Computed values

PET-OMat-S (machine-learned potential) run on orthorhombic Nb2 O10 Ta1 V1 (#38) finished: unit-cell volume (Z = 2) = 476.8 Å³
PBEsol run on tetragonal Na2 Se4 Si1 Zn1 (#82) finished: unit-cell volume (16 atoms) = 402.1 Å³, volume per atom = 25.13 Å³
PBEsol run on Fe2SbTe (P-6m2) finished: unit-cell volume = 67.38 Å³, number of formula units Z = 1
MACE-MPA-0 (machine-learned potential) run on cubic Al2 Co1 Ni1 (#225) finished: unit-cell volume = 188.9 Å³, number of formula units Z = 4
PBEsol run on tetragonal Al2 Hg2 Li1 (#129) finished: unit-cell volume (10 atoms) = 210.2 Å³
r²SCAN+rVV10 run on scheelite europium arsenate finished: unit-cell volume (Z = 4) = 289.7 Å³
PET-OMat-S (machine-learned potential) run on AgZn2I5 (P1) finished: unit-cell volume = 350.5 Å³, number of atoms in the cell = 8
PET-OMat-S (machine-learned potential) run on AlH3 (R-3c) finished: unit-cell volume (hexagonal axes, 24 atoms) = 209.6 Å³